First-principles data

With DFT (r2SCAN), we obtain for Sc2ON (R-3m) a ΔE<sub>f</sub> of -2.77 eV/atom.

Calculations on monoclinic Al<sub>3</sub>Tl<sub>2</sub>P<sub>3</sub>S<sub>3</sub> (Pm) with DFT-PBEsol yield a ΔE<sub>f</sub> of -0.42 eV/atom.

Calculations on roaldite (tetrairon nitride) with LAK yield a ΔE<sub>f</sub> of 0.00 eV/atom. Experiment gives Fe4N (Pm-3m) a formation enthalpy of -2.5 kcal/mol, or -0.0217 eV/atom (298 K).

Calculations on monoclinic ZrSnS<sub>4</sub> (P2<sub>1</sub>/m) with rVV10 yield a ΔE<sub>f</sub> of -1.07 eV/atom.

With DFT (r2SCAN), we obtain for Ba3Fe4Zn2As4P2 (I4/mmm) a ΔE<sub>f</sub> of -0.76 eV/atom.

With r2SCAN+U, we obtain for monoclinic Li<sub>2</sub>Fe<sub>3</sub>SnO<sub>8</sub> (Cc) a ΔE<sub>f</sub> of -1.80 eV/atom.

With DFT (r2SCAN), we obtain for MnPdVSe4 (Cm) a ΔE<sub>f</sub> of -0.68 eV/atom.

Calculations on rhombohedral Hf<sub>3</sub>C<sub>2</sub> (R-3m) with DFT (r2SCAN) yield a ΔE<sub>f</sub> of -0.90 eV/atom.

With DFT (r2SCAN), we obtain for MgHf4Rh5 (P4/mmm) a ΔE<sub>f</sub> of -0.88 eV/atom.

With r2SCAN+rVV10+SOC, we obtain for rhombohedral ordered Hg<sub>0.4</sub>Zn<sub>0.6</sub>S<sub>0.4</sub>Se<sub>0.6</sub> (R3m) (remark: doubtful: it includes the strain energy of another functional's geometry) a ΔE<sub>f</sub> of -0.61 eV/atom.

Calculations on PdAsSe (P213) with DFT (r2SCAN) yield a ΔE<sub>f</sub> of -0.38 eV/atom.

Calculations on rhombohedral ScAlCO (R-3m) with r2SCAN+rVV10 yield a ΔE<sub>f</sub> of -1.95 eV/atom.